Calculated properties

Calculations on Ba2HfP2N6 in #166 with DFT (r2SCAN) yield a pressure coefficient of the band gap dE_g/dP of -4.8 meV/GPa, a calculated dE_g/d ln V of 0.49 eV, a calculated derivative of the smallest direct gap with respect to ln V of 0.49 eV and a K of 101 GPa. With r2SCAN+U, we obtain for CoGeTeO6 in #163 a pressure coefficient of the band gap dE_g/dP of 6.1 meV/GPa, a calculated dE_g/d ln V of -0.88 eV, a calculated derivative of the smallest direct gap with respect to ln V of -0.35 eV, a relative change in magnetic moment per unit volumetric strain, (dM/M)/(dV/V) of 0.01 and a K of 143 GPa.